Simulation summary

r²SCAN gives YScPd4Ga2 in P-6m2 (remark: metallic, and in good metals electrons carry most of the heat) a bulk modulus divided by modulus of rigidity of 3.36, a longitudinal wave velocity of 4.60 km/s, a v_t of 2.12 km/s, a Debye-averaged speed of sound of 2.39 km/s, a T_D of 273 K and a minimum phonon thermal conductivity of 0.72 W/m-K.
r²SCAN gives LaRuPdGe₂ in I4̄m2, No. 119 (remark: metallic, and in good metals electrons carry most of the heat) a bulk modulus divided by modulus of rigidity of 1.83, a longitudinal wave velocity of 4.92 km/s, a v_t of 2.77 km/s, a Debye-averaged speed of sound of 3.08 km/s, a T_D of 343 K and a minimum phonon thermal conductivity of 0.82 W/m-K.
r²SCAN gives Ba6Ru3O12Cl2 in P-3m1 a bulk modulus divided by modulus of rigidity of 2.45, a longitudinal wave velocity of 4.21 km/s, a v_t of 2.17 km/s, a Debye-averaged speed of sound of 2.43 km/s, a T_D of 269 K and a minimum phonon thermal conductivity of 0.66 W/m-K.
r²SCAN gives CaIn₄Sn in Cmcm, No. 63 (remark: metallic, and in good metals electrons carry most of the heat) a bulk modulus divided by modulus of rigidity of 4.25, a longitudinal wave velocity of 2.93 km/s, a v_t of 1.24 km/s, a Debye-averaged speed of sound of 1.40 km/s, a T_D of 140 K and a minimum phonon thermal conductivity of 0.34 W/m-K.
r²SCAN predicts that Gd₃ZnAlS₇ in P6₃, No. 173 has a bulk modulus divided by modulus of rigidity of 1.76, a longitudinal wave velocity of 4.45 km/s, a v_t of 2.53 km/s, a Debye-averaged speed of sound of 2.81 km/s, a T_D of 301 K and a minimum phonon thermal conductivity of 0.69 W/m-K.
r²SCAN gives Ti₂AgC in P6₃/mmc, No. 194 (remark: metallic, and in good metals electrons carry most of the heat) a bulk modulus divided by modulus of rigidity of 2.06, a longitudinal wave velocity of 5.86 km/s, a v_t of 3.18 km/s, a Debye-averaged speed of sound of 3.55 km/s, a T_D of 437 K and a minimum phonon thermal conductivity of 1.2 W/m-K.
r²SCAN gives Sr₄GaAl in P4/mmm, No. 123 (remark: metallic, and in good metals electrons carry most of the heat) a bulk modulus divided by modulus of rigidity of 1.39, a longitudinal wave velocity of 3.54 km/s, a v_t of 2.15 km/s, a Debye-averaged speed of sound of 2.37 km/s, a T_D of 209 K and a minimum phonon thermal conductivity of 0.38 W/m-K.
r²SCAN predicts that Han blue (BaCuSi₄O₁₀) has a bulk modulus divided by modulus of rigidity of 3.10, a longitudinal wave velocity of 6.20 km/s, a v_t of 2.94 km/s, a Debye-averaged speed of sound of 3.31 km/s, a T_D of 407 K and a minimum phonon thermal conductivity of 1.1 W/m-K.
r²SCAN predicts that Sc₂Hf₃ZrN₆ in C2/m, No. 12 (remark: metallic, and in good metals electrons carry most of the heat) has a bulk modulus divided by modulus of rigidity of 1.40, a longitudinal wave velocity of 7.20 km/s, a v_t of 4.36 km/s, a Debye-averaged speed of sound of 4.81 km/s, a T_D of 634 K and a minimum phonon thermal conductivity of 1.7 W/m-K.
r²SCAN gives La₅GaAl₂ in I4/mcm, No. 140 (remark: metallic, and in good metals electrons carry most of the heat) a bulk modulus divided by modulus of rigidity of 1.97, a longitudinal wave velocity of 3.56 km/s, a v_t of 1.96 km/s, a Debye-averaged speed of sound of 2.18 km/s, a T_D of 209 K and a minimum phonon thermal conductivity of 0.43 W/m-K.
r²SCAN predicts that K2SrCr2O8 in R-3m has a bulk modulus divided by modulus of rigidity of 2.27, a longitudinal wave velocity of 4.62 km/s, a v_t of 2.43 km/s, a Debye-averaged speed of sound of 2.72 km/s, a T_D of 329 K and a minimum phonon thermal conductivity of 0.87 W/m-K.
r²SCAN predicts that Hf₄FeNiP₂ in Pm, No. 6 (remark: metallic, and in good metals electrons carry most of the heat) has a bulk modulus divided by modulus of rigidity of 1.70, a longitudinal wave velocity of 5.10 km/s, a v_t of 2.93 km/s, a Debye-averaged speed of sound of 3.25 km/s, a T_D of 382 K and a minimum phonon thermal conductivity of 0.95 W/m-K.